Computed values

When La on Zr's site in HfZrO4 (Cmmm) is calculated with DD-RSH-CAM (remark: further charges may be stable), the ZPL energy for electron capture by the 0 charge state is 5.13 eV, the Franck–Condon relaxation energy on electron trapping by the 0 charge state is 1.44 eV, the average phonon energy ⟨ħω⟩ for electron trapping at a defect of charge 0 is 49 meV, the lower bound on the electron–phonon coupling strength (Huang–Rhys S) for electron capture at defect charge 0 is 29.6, the configuration-coordinate crossing-point barrier for electron capture by the 0 charge state is 2.37 eV and the luminescence peak if a centre of charge 0 captures an electron radiatively is 3.69 eV.